First-principles data

compound  symmetry  functional  result
Hf2MoZn  P4/mmm  r2SCAN  field gradient Vzz (Hf) 6.64 ×10²¹ V/m²; field gradient's asymmetry (Hf) 0.00; quadrupole coupling size (Hf) 541 MHz; highest NQR line (Hf) 116 MHz; field gradient Vzz (Mo) 9.92 ×10²¹ V/m²; field gradient's asymmetry (Mo) 0.00
ordered Zr0.2Ti0.8Rh  P4/mmm, no. 123  r2SCAN  field gradient Vzz (Zr) -7.12 ×10²¹ V/m²; field gradient's asymmetry (Zr) 0.00; quadrupole coupling size (Zr) 30.3 MHz; highest NQR line (Zr) 9.09 MHz
Ga6Fe6Mn  Immm, no. 71  r2SCAN  field gradient Vzz (Mn) 0.90 ×10²¹ V/m²; field gradient's asymmetry (Mn) 0.83; quadrupole coupling size (Mn) 7.16 MHz; highest NQR line (Mn) 1.95 MHz
Cd3AgK4F12  Im-3m, no. 229  r2SCAN  field gradient Vzz (Cd) 6.51 ×10²¹ V/m²; field gradient's asymmetry (Cd) 0.00
Mg4Ga2Sn3  P-1  r2SCAN  field gradient Vzz (Ga) -3.78 ×10²¹ V/m²; field gradient's asymmetry (Ga) 0.48; quadrupole coupling size (Ga) 15.6 MHz; highest NQR line (Ga) 8.11 MHz
C8H8DyNO9  P-1  r2SCAN+rVV10  field gradient Vzz (N) -3.10 ×10²¹ V/m²; field gradient's asymmetry (N) 0.88; quadrupole coupling size (N) 1.53 MHz; highest NQR line (N) 1.49 MHz
Ag2PdLa3  Cmmm, no. 65  r2SCAN  field gradient Vzz (Pd) -5.62 ×10²¹ V/m²; field gradient's asymmetry (Pd) 0.68; quadrupole coupling size (Pd) 89.7 MHz; highest NQR line (Pd) 25.1 MHz; field gradient Vzz (Ag) -1.30 ×10²¹ V/m²; field gradient's asymmetry (Ag) 0.78
BiCuSrAs  P4/nmm, no. 129  r2SCAN+rVV10  field gradient Vzz (As) 3.04 ×10²¹ V/m²; field gradient's asymmetry (As) 0.00; quadrupole coupling size (As) 22.9 MHz; highest NQR line (As) 11.4 MHz
VAgTe4  C2/m, no. 12  r2SCAN+rVV10  field gradient Vzz (Ag) -12.9 ×10²¹ V/m²; field gradient's asymmetry (Ag) 0.02; field gradient Vzz (V) -5.08 ×10²¹ V/m²; field gradient's asymmetry (V) 0.42; quadrupole coupling size (V) 6.39 MHz; highest NQR line (V) 1.34 MHz
PdIrCa2N  P4/mmm, no. 123  r2SCAN  field gradient Vzz (Ca) -3.26 ×10²¹ V/m²; field gradient's asymmetry (Ca) 0.67; quadrupole coupling size (Ca) 3.22 MHz; highest NQR line (Ca) 0.658 MHz; field gradient Vzz (N) -3.88 ×10²¹ V/m²; field gradient's asymmetry (N) 0.00
MnCaCs2I6  P-3m1, no. 164  r2SCAN+U+rVV10  field gradient Vzz (Cs) 2.23 ×10²¹ V/m²; field gradient's asymmetry (Cs) 0.00; quadrupole coupling size (Cs) 0.185 MHz; highest NQR line (Cs) 0.040 MHz; field gradient Vzz (Ca) -0.53 ×10²¹ V/m²; field gradient's asymmetry (Ca) 0.00
IrNi2Ge  P4/mmm, no. 123  r2SCAN  field gradient Vzz (Ni) 2.12 ×10²¹ V/m²; field gradient's asymmetry (Ni) 0.66; quadrupole coupling size (Ni) 8.30 MHz; highest NQR line (Ni) 4.44 MHz; field gradient Vzz (Ge) 5.23 ×10²¹ V/m²; field gradient's asymmetry (Ge) 0.00
Bi2InMg  P4/mmm, no. 123  r2SCAN+rVV10  field gradient Vzz (Mg) -0.25 ×10²¹ V/m²; field gradient's asymmetry (Mg) 0.00; quadrupole coupling size (Mg) 1.21 MHz; highest NQR line (Mg) 0.364 MHz; field gradient Vzz (In) 0.28 ×10²¹ V/m²; field gradient's asymmetry (In) 0.00
Sn2InMg2  P4/mbm, no. 127  r2SCAN  field gradient Vzz (Mg) 0.77 ×10²¹ V/m²; field gradient's asymmetry (Mg) 0.31; quadrupole coupling size (Mg) 3.71 MHz; highest NQR line (Mg) 1.09 MHz; field gradient Vzz (In) -10.9 ×10²¹ V/m²; field gradient's asymmetry (In) 0.00
Pd8NiV2  C2/m, no. 12  r2SCAN  field gradient Vzz (V) 0.89 ×10²¹ V/m²; field gradient's asymmetry (V) 0.92; quadrupole coupling size (V) 1.12 MHz; highest NQR line (V) 0.219 MHz; field gradient Vzz (Ni) 4.03 ×10²¹ V/m²; field gradient's asymmetry (Ni) 0.08
Zr2WPt  P4/mmm  r2SCAN  field gradient Vzz (Zr) 2.64 ×10²¹ V/m²; field gradient's asymmetry (Zr) 0.00; quadrupole coupling size (Zr) 11.3 MHz; highest NQR line (Zr) 3.38 MHz; field gradient Vzz (W) 20.4 ×10²¹ V/m²; field gradient's asymmetry (W) 0.00